DFT results

optB86b-vdW predicts that WMo2Te6 (Cmcm, No. 63) has a net spin moment of 0.00 μB per atom.